Calculated properties

NiGe64 in R-3m, boron interstitial defect by r2SCAN meta-GGA (remark: with the framework broken) => B binding energy (one added atom) -3.14 eV
hafnium diarsenide (HfAs2) in Pnma, boron interstitial defect by r2SCAN meta-GGA => B binding energy (one added atom) -2.40 eV, excess volume of the cell with one added B atom over the pristine cell 14.3 Å3, M_tot(host cell + one B atom) − M_tot(host cell) 0.00 Bohr magnetons